Task: estimate the r²SCAN result for AuPd₉Pt₂ (P4/mmm).
Answer: magnetic moment at the Pt site 0.34 μB

Q: What does r²SCAN give for F₆PuZr (Fm3̄m)?
A: The magnetic moment at the Pu site is 4.99 μB and the magnetic moment at the Zr site is 0.14 μB.

Task: estimate the r2SCAN+U result for Ca₂F₉K₃V (P3̄m1).
Answer: magnetic moment at the V site 2.26 μB

Task: estimate the r2SCAN+U result for Fr3VOF5 (I4mm).
Answer: magnetic moment at the V site 0.75 μB and magnetic moment at the O site -0.11 μB

Q: What does r²SCAN give for CdF₈HgNa₂ (P1̄)?
A: The magnetic moment at the Hg site is 0.26 μB and the magnetic moment at the Cd site is -0.16 μB.

Q: What does r²SCAN give for CoNi₆Pd (P4/mmm)?
A: The magnetic moment at the Co site is 2.10 μB and the magnetic moment at the Pd site is 0.22 μB.

Task: estimate the r2SCAN+U result for Cl₄InU (C2/c).
Answer: magnetic moment at the U site 2.70 μB

Task: estimate the r²SCAN result for B₄Gd₂Ir₃Ru₂ (Fmmm).
Answer: magnetic moment at the Gd site 7.09 μB and magnetic moment at the Ru site -0.26 μB

Q: What does r²SCAN give for Ni3In2Te2 (R-3m)?
A: The magnetic moment at the Ni site is 0.12 μB.

Q: What does r²SCAN give for Ni₃Pd (Pmm2)?
A: The magnetic moment at the Pd site is 0.30 μB.

Task: estimate the r²SCAN result for NH₄CmP₄O₁₂ (C2/c).
Answer: Cm local moment m_Cm 6.51 μB

Task: estimate the r²SCAN result for GeO₆RhRu (P4₂nm).
Answer: magnetic moment at the Rh site -0.21 μB and magnetic moment at the Ru site 0.79 μB

Q: What does r²SCAN give for CeCuOS (P4/nmm)?
A: The magnetic moment at the Ce site is 0.92 μB.

Task: estimate the r2SCAN+U+rVV10 result for Cl₆InSnTi (C2).
Answer: magnetic moment at the Ti site 0.83 μB

Q: What does r2SCAN+U give for NaO₆Sc₂U (R3)?
A: The magnetic moment at the U site is 0.90 μB.

Q: What does r²SCAN give for La₄SiSn₂ (C2/m)?
A: The magnetic moment at the Si site is -0.03 μB.

Q: What does r2SCAN+U give for CaNpO₆Zr (P3̄1c)?
A: The magnetic moment at the Np site is 1.05 μB and the magnetic moment at the O site is -0.05 μB.

Q: What does r²SCAN give for MnNi₁₅V₄ (P4/mmm)?
A: The magnetic moment at the Mn site is 3.75 μB.

Task: estimate the r2SCAN+rVV10 result for Cl₇Np₂Rb (Cmmm).
Answer: magnetic moment at the Np site 3.68 μB

Q: What does r2SCAN+U give for Li4UF8 (Pnma)?
A: The magnetic moment at the U site is 1.66 μB.

Task: estimate the r²SCAN result for BaEuCu2Se2F2 (P4mm).
Answer: magnetic moment at the Eu site 6.74 μB

Task: estimate the r2SCAN+U result for CoSn(BO3)2 (R-3).
Answer: magnetic moment at the Co site 2.66 μB

Task: estimate the r²SCAN result for Ni₅Rh₆W (C2/m).
Answer: magnetic moment at the W site -0.19 μB

Q: What does r2SCAN+rVV10 give for Br₅LiNpTl (C2/c)?
A: The magnetic moment at the Np site is 3.76 μB.

Q: What does r²SCAN give for Ni6Rh2Zn (C2/m)?
A: The magnetic moment at the Rh site is 0.71 μB and the magnetic moment at the Zn site is -0.03 μB.

Q: What does r2SCAN+U give for CuLa₂O₆Rh (P1̄)?
A: The magnetic moment at the Cu site is 0.68 μB and the magnetic moment at the Rh site is 0.56 μB.

Task: estimate the r²SCAN result for EuRhF6 (P-1).
Answer: magnetic moment at the Eu site 6.03 μB and magnetic moment at the Rh site -0.10 μB

Task: estimate the r²SCAN result for MnCoRhSb (F-43m).
Answer: magnetic moment at the Mn site 3.88 μB, magnetic moment at the Co site 1.61 μB and magnetic moment at the Rh site 0.53 μB

Q: What does r²SCAN give for NiSc₆Sn₂ (P6̄2m)?
A: The magnetic moment at the Ni site is 0.14 μB and the magnetic moment at the Sn site is -0.06 μB.

Task: estimate the r2SCAN+rVV10 result for ScPu2Br6 (C2/m).
Answer: magnetic moment at the Sc site 0.48 μB and magnetic moment at the Pu site 5.32 μB

Task: estimate the r²SCAN result for Co₉Hf₂Y (R3̄m).
Answer: magnetic moment at the Y site -0.21 μB and magnetic moment at the Hf site -0.35 μB

Q: What does r2SCAN+rVV10 give for Bi₃MnSe₆ (R3)?
A: The magnetic moment at the Mn site is 3.97 μB.